DFT results

BaSrPt10 in Pmmm by DFT-r2SCAN → unit-cell volume 228.4 Å³, number of atoms in the cell 12
BaAg$_{2}$SnSe$_{4}$ in No. 23 by DFT-r2SCAN → volume of the conventional unit cell 458.1 Å³, number of atoms in the cell 16